Computed values

- rutile-type RuO2, -1.5% (001) biaxial strain: GFN1-xTB (tight binding) energy relative to the unstrained structure 4.054 meV per atom, avg. in-plane stress (+ = tension) -4.769 GPa